Calculated properties

Task: estimate the r2SCAN result for Cs2CaI4 (I4/mmm) (+0.8% biaxial strain in the (001) plane).
Answer: lowest optical phonon at the zone centre (negative if imaginary) 18.40 cm⁻¹, mean electronic relative permittivity 2.912, long-wavelength refractive index (mean over directions) 1.706 and birefringence (extraordinary less ordinary index) -0.008

Task: estimate the PBEsol result for Au3VSSe3 (R3m) (on the lattice of Ag3VSSe3).
Answer: lowest optical phonon at the zone centre (negative if imaginary) 33.78 cm⁻¹

Task: estimate the MACE-MPA-0 (machine-learned potential) result for Pb$_{3}$CGe$_{2}$ (I$\bar{4}$m2).
Answer: lowest optical phonon at the zone centre (negative if imaginary) 37.54 cm⁻¹

Q: What does PBEsol give for full-Heusler Co$_{2}$MnGe (+1.6% uniaxial strain along [111])?
A: The lowest optical phonon at the zone centre (negative if imaginary) is 208.4 cm⁻¹.

Q: What does HSEsol give for AuPd$_{2}$Pt (P4/mmm)?
A: The lowest optical phonon at the zone centre (negative if imaginary) is 118.5 cm⁻¹.

Q: What does r2SCAN give for Ca2ZrFeO6 (Fm-3m)?
A: The lowest optical phonon at the zone centre (negative if imaginary) is -214.6 cm⁻¹.

Task: estimate the r2SCAN result for Ba2ZnWO6 (Fm-3m) (+1.2% biaxial strain in the (110) plane).
Answer: lowest optical phonon at the zone centre (negative if imaginary) 113.3 cm⁻¹

Q: What does PBEsol give for AlAgTe$_{2}$ (I$\bar{4}$2d) (+1.6% biaxial strain in the (110) plane)?
A: The lowest optical phonon at the zone centre (negative if imaginary) is 33.87 cm⁻¹.